Calculated properties

With v2-sregTM, we obtain for Co3Rh2NiAl6 (#71) (remark: doubtful: the average over energy may be far from the value at the Fermi level itself, and can even change the other way) a N(E) within ~0.4 eV of E_F of 0.469 states/eV per atom.